Calculated properties

r2SCAN meta-GGA run on SrMoF6 (I4/m, no. 87) (remark: other calculations of this phase find no net moment) finished: total spin moment = 2.0 μB/formula unit
r2SCAN meta-GGA run on La2Rh4CoNiB2 (I4/mmm, no. 139) (remark: another spin order may be lower) finished: magnetic moment per formula unit = 0.69 μB
r2SCAN meta-GGA run on BiMoO4 (Pna2_1, no. 33) (remark: the magnetic order is undecided) finished: magnetic moment per formula unit = 0.93 μB
DFT (PBEsol) run on K2VCl5Br (I4mm, no. 107) (remark: another spin order may be lower) finished: magnetic moment per formula unit = 1.00 μB
r2SCANh run on Zn4Ge3Mo3O16 (Pmn2_1, no. 31) finished: total magnetic moment = 0.00 μB/formula unit
r2SCAN meta-GGA run on CsTc(SO4)2 (P-3, no. 147) finished: net magnetisation per formula unit = 2.00 μ_B
rev-vdW-DF2 run on BiSbAsTe3SI (Pm, no. 6) finished: magnetic moment = 0.00 μB/formula unit
HSE12s run on SrCoCuZn (R3m, no. 160) (remark: another spin order may be lower) finished: net magnetic moment = 2.00 μB/formula unit
r2SCAN meta-GGA run on LaMg2As2 (P-3m1, no. 164) finished: net moment = 0.00 μB/formula unit
r2SCAN+D3 run on Li2NH (Pmmn, no. 59) finished: magnetic moment = 0.00 μB/formula unit
r2SCAN meta-GGA run on RbLi2FeO3 (Cmcm, no. 63) finished: net magnetic moment = 0.00 μB/formula unit
DFT (PBE) run on Ti3VNi2 (Fd-3m, no. 227) finished: total magnetic moment = 0.00 μB/formula unit
r2SCAN meta-GGA run on GdIr4B4 (P42/n) (remark: the magnetic order is undecided) finished: magnetic moment = 0.00 μB/formula unit
r2SCAN meta-GGA run on NaPtPaSe3 (Cmcm) finished: magnetic moment per formula unit = 0.00 μB
r2SCAN meta-GGA run on HfTi3As2 (I4mm, no. 107) finished: magnetic moment = 0.00 μB/formula unit
r2SCAN meta-GGA run on Li4MoO5 (P-1) finished: magnetic moment = 0.00 μB per formula unit
HSE06 hybrid DFT run on spinel Fe2GeO4 finished: magnetic moment = 0.00 μB per formula unit
LDA (VWN) run on B2 BeCo finished: net magnetic moment = 0.37 μB/formula unit
r2SCAN+rVV10 run on Mn3AgAsTe2 (P4/nmm) finished: total spin moment = 0.00 μB/formula unit
r2SCAN+U run on TlFeOsO6 (P312) finished: magnetic moment per formula unit = 3.18 μB
DFT-LDA run on Li6CoPb2 (P-62m) (remark: another spin order may be lower) finished: magnetic moment per formula unit = 0.95 μB
r2SCAN meta-GGA run on GdScO3 (Ibca) finished: magnetic moment = 0.00 μB/formula unit
WC run on InGa3TiSb5 (R3m, no. 160) (remark: another spin order may be lower) finished: total spin moment = 1.00 μB per formula unit
r2SCAN-L run on SrPb3TiVO8 (Amm2, no. 38) (remark: another spin order may be lower) finished: net magnetic moment = 1.00 μB/formula unit